According to DFT-r2SCAN, Hf₃Ir₆Si₅ in Pmmn has a nearest neighbours (Ir–Si) of 2.37 Å, a nearest neighbours (Hf–Ir) of 2.62 Å and a nearest neighbours (Hf–Si) of 2.78 Å.
According to r2SCAN+rVV10, Na₃LaS₃ in R3̄ has a nearest neighbours (Na–S) of 2.71 Å and a nearest neighbours (La–S) of 2.89 Å.
At the DFT-r2SCAN level, NiRh₄Ga₃ in R3̄m shows a nearest neighbours (Rh–Ga) of 2.53 Å and a nearest neighbours (Ni–Rh) of 2.60 Å.
At the DFT-r2SCAN level, Yb₅Cu₂Cd in I4/mcm shows a nearest neighbours (Cu–Cu) of 2.57 Å, a nearest neighbours (Yb–Cu) of 2.95 Å and a nearest neighbours (Yb–Cd) of 3.26 Å.
According to r2SCAN+rVV10, Cs₄La₃ErS₈ in R3̄m has a nearest neighbours (Er–S) of 2.78 Å, a nearest neighbours (La–S) of 2.89 Å and a nearest neighbours (Cs–S) of 3.48 Å.
At the r2SCAN+rVV10 level, NaTc2Br8 in P-1 shows a nearest neighbours (Tc–Br) of 2.44 Å and a nearest neighbours (Na–Br) of 2.85 Å.
According to r2SCAN+rVV10, C21H13NOS2 in P-1 has a nearest neighbours (C–H) of 1.08 Å, a nearest neighbours (C–N) of 1.17 Å, a nearest neighbours (C–O) of 1.35 Å, a nearest neighbours (C–C) of 1.36 Å and a nearest neighbours (C–S) of 1.75 Å.
At the DFT-r2SCAN level, Ca8In2Si in Immm shows a nearest neighbours (Ca–Si) of 2.98 Å, a nearest neighbours (Ca–In) of 3.36 Å and a nearest neighbours (Ca–Ca) of 3.39 Å.